| Crystal | Space group | Case | Theory | Remark | Result |
|---|---|---|---|---|---|
| rhombohedral calcium zinc molybdenum oxide Ca2ZnMoO6 | R3 | T = 300 K | r²SCAN | - | phonon thermal conductivity 3.0 W m-1 K-1; isotopically pure κph 3.0 W m-1 K-1; lattice thermal conductivity at a grain size of 100 nm 2.4 W m-1 K-1; lattice heat diffusivity 1.1 mm²/s; isochoric heat capacity per unit volume 2.77 MJ/(m³ K); anharmonic linewidth/frequency (heat-capacity-weighted, %) 4.4 |
| amorphous Fe73B22W5 | - | - | r²SCAN | a learned potential made the glass | harmonic vibrational heat capacity per unit mass at 100 K 0.205 J g⁻¹ K⁻¹; harmonic vibrational heat capacity per unit mass at 150 K 0.293 J g⁻¹ K⁻¹; harmonic vibrational heat capacity per unit mass at 200 K 0.347 J g⁻¹ K⁻¹; harmonic vibrational heat capacity per unit mass at 250 K 0.382 J g⁻¹ K⁻¹; harmonic vibrational heat capacity per unit mass at 300 K 0.405 J g⁻¹ K⁻¹; harmonic vibrational heat capacity per unit mass at 400 K 0.432 J g⁻¹ K⁻¹ |
| triclinic V2Si4O11 | P-1 | - | r2SCAN+U | - | average frequency weighted by the V partial VDOS 268 cm^-1; average frequency weighted by the Si partial VDOS 597 cm^-1; average frequency weighted by the O partial VDOS 524 cm^-1 |
| monoclinic Na3LiZnFeO6 | C2 | - | r2SCAN+U | - | Fe–O nearest-neighbor distance 1.83 Å; Zn–O nearest-neighbor distance 2.00 Å; Li–O nearest-neighbor distance 2.08 Å; Na–O nearest-neighbor distance 2.25 Å |
| hexagonal intermetallic MgAg2Zn3 | P6/mmm | - | PET-OMAD-S (machine-learned potential) | - | elastic stiffness constant C44 33.13 GPa; Poisson's ratio (Voigt–Reuss–Hill average) 0.305; longitudinal sound speed in the polycrystalline material 4.326 km s⁻¹; transverse elastic wave velocity in the polycrystal 2.289 km s⁻¹; θD from elastic constants 298.3 K |
| Cs2Li4BiSb | Pmm2 | - | r2SCAN+D4 | doubtful | one-third of the trace of the high-frequency dielectric tensor 6.035; zero-frequency electronic refractive index (directional average) 2.457 |
| cubic Nb4O3N | Pm-3n | - | r²SCAN | - | volume 12.5 Å3/atom |
| rhombohedral intermetallic Hf3Mn2Fe7 | R-3m | - | r²SCAN | - | shear modulus μ 80.4 GPa; elastic modulus 201 GPa; Poisson's ratio ν 0.25; ρ_calc 10.1 g/cm³; bulk modulus B 133 GPa; universal elastic anisotropy index 0.21 |
| P63/mmc MoS2(0001) on top of P42/mnm GeO2(110) | - | - | r2SCAN+rVV10 with HSE06 band edges | - | valence band step from the substrate to the film 3.45 eV; conduction band step from the substrate to the film 1.14 eV |
| Cs2NpF8 | I4/mmm | - | r2SCAN+U | - | ΔE_hull 0.0 meV atom⁻¹; ρ_calc 3.90 g/cm³ |
| AlB2-type BaGa2 | P6/mmm | - | r²SCAN | - | main Raman peak position 191 cm^-1 |
| P4/mmm MnAl(001) covered by I4/mcm Co2B(101) | - | - | r2SCAN+rVV10 | - | W_sep 4.15 J m⁻²; shortest nearest-neighbour distance across the interface 2.16 Å; interfacial contact potential 0.74 eV |